Q: What does HSE06 give for Rb5CuO2(CO3) (Pmm2)?
A: The calculated minimum direct energy gap is 2.21 eV and the calculated energy gap including spin-orbit interaction is 2.19 eV.

Q: What does r2SCAN give for the Ti-Ta-Ni compound Ti3TaNi12 (P4/mmm)?
A: The unscreened Drude plasma energy is 2.79 eV, the lowest unscreened intraband plasma energy over electric-field directions is 2.56 eV, the lowest plasmon excitation energy is 15.48 eV, the solar-weighted absorptance of an optically thick sample is 38 %, the visible transmittance T_vis at a film thickness of 10 nm is 9 % and the spectral extent of optical hyperbolicity is 0.00 eV.

Task: estimate the AMSET without the carriers' screening of phonons (r2SCAN's bands fitted to HSE06's, with spin-orbit coupling) result for paraelectric tin hexathiohypodiphosphate.
Answer: hole mobility at 600 K (AMSET) 4 cm²/Vs, p-type PF_max (AMSET, 600 K) 4.1 μW/(cm K²), S (AMSET, p = 10¹⁹ cm⁻³, T = 600 K) 444 uV/K, peak p-type ZT at 600 K with an assumed lattice thermal conductivity 0.22, AMSET-calculated p-type mobility at 600 K along the axis with the second-highest mobility 3 cm²/Vs and polar optical phonon scattering rate of holes in the pure crystal at 600 K 491.2 per ps

Q: What does r2SCAN give for SrBiO3 (strontium bismuth oxide) (C2/m)?
A: The elastic stiffness constant C46 is -9.3 GPa.

Task: estimate the CHGNet 0.3.0 (machine-learned potential) result for Ti3Co2Ir3 (P-62m) (-3.6% uniaxial strain along [0001]) (remark: without LO-TO splitting).
Answer: maximum zone-center phonon frequency (no LO-TO splitting) 254 1/cm

Task: estimate the r2SCAN+rVV10 result for the Rh-Al compound RhAl5 (P-62m).
Answer: V/N 15 A^3/atom

Task: estimate the r2SCAN result for the Zn-Cu-Ag compound ZnCuAg3 (Cm).
Answer: ΔEf 0.0 eV per atom

Task: estimate the r2SCAN result for the (31-1) face of Ca2Sn3O8 (calcium tin oxide) (C2/m).
Answer: γ_surf 1.0 J m⁻²

Q: What does r2SCAN+rVV10 give for VMo3Se8 (vanadium molybdenum selenide) (P-6m2) (remark: may be too low, without LO-TO splitting)?
A: The phonon cutoff frequency is 360 1/cm.

Q: What does r2SCAN+rVV10 with HSE06 band edges give for zinc silicon arsenide (110) on a copper gallium diselenide (110) substrate (remark: not checked against measurements)?
A: The valence band offset (ZnSiAs2 relative to CuGaSe2) is 0.25 eV and the conduction band offset (ZnSiAs2 relative to CuGaSe2) is 0.58 eV.

Task: estimate the r2SCAN result for RbNa2H3 (rubidium sodium hydride) (Immm).
Answer: orientationally averaged effective hole mass (harmonic average) 1.746 m₀

Q: What does HSE06 give for carborundum (P3m1)?
A: The calculated minimum direct energy gap is 2.77 eV, the theoretical density is 3.21 g/cm³ and the decomposition energy (negative if stable) is 64 meV/atom.
Experiment gives SiC (3C, F-43m) a smallest direct gap of 6.0 eV (298 K). Experiment gives SiC (phase not stated, 6-layer polytype) a density of 3.22 g/cm³ (ceramic, hot-pressed armor grade SiC-N, mixed 6H, 15R, 3C polytypes).

Task: estimate the r2SCAN result for Fe2Al (I4/mmm).
Answer: R at λ = 450 nm 48 %, R at λ = 550 nm 49 %, R at λ = 633 nm 53 % and R at λ = 650 nm 53 %

Task: estimate the r2SCAN0 result for ZrHf2SSe5 (P3m1) (-1.5% uniaxial strain along [11-20]).
Answer: calculated lowest direct band-gap energy E_dir 2.416 eV

Q: What does PBEsol give for CsK3Cl4 (Cmmm) (+4.5% biaxial strain in the (010) plane)?
A: The lowest Γ-point phonon frequency excluding acoustic modes (imaginary reported as negative) is 42.05 1/cm.

Task: estimate the r2SCAN+rVV10 result for the AlInAs2 (001) [zincblende (100)]/cadmium germanium arsenide (100) interface, coincidence cell 4.
Answer: minimum film–substrate interatomic distance 2.39 Å